compound	method	remark	vibrational entropy at 300 K [k_B per atom]	vibrational zero-point energy [meV/atom]
melt-quenched amorphous Ta65N35	r²SCAN	a learned potential made the glass; some cells are partly ordered	3.36	50.1
melt-quenched amorphous As25Te15Se60	r2SCAN+rVV10	a learned potential made the glass	5.33	23.8
amorphous Si86Mg14 oxynitride with 20% N	r2SCAN+rVV10	a learned potential made the glass	1.59	103
melt-quenched amorphous Ge24Sb8Te68	r2SCAN+rVV10	a learned potential made the glass	5.80	19.4
melt-quenched amorphous Ge30As5Se65	r2SCAN+rVV10	a learned potential made the glass	4.79	28.5
amorphous Si87B13 oxynitride with 57% N	r2SCAN+rVV10	a learned potential made the glass	1.31	112
melt-quenched amorphous 40.2Al2O3·23.8Y2O3·36.1HfO2	r2SCAN+rVV10	a learned potential made the glass	2.09	76.4
melt-quenched amorphous Si0.54Al0.24Y0.22O1.332N0.292	r2SCAN+rVV10	a learned potential made the glass	1.78	93.6
amorphous Ni82P11Zr7	r²SCAN	a learned potential made the glass	3.61	37.6
amorphous Co69B16Fe15	r²SCAN	a learned potential made the glass	3.14	46.2
a-Ni51Cu30P19	r²SCAN	a learned potential made the glass	3.63	37.8
amorphous Ti45B32Ta23	r²SCAN	a learned potential made the glass	2.92	54.4